DFT results

* cesium barium lead chloride (Cs₂BaPbCl₆) (P2₁/c): r2SCAN+rVV10 volume 36.6 Å³ per atom
* As₄Hg₂SiSn (I-4): r2SCAN+rVV10 volume 25.9 Å³ per atom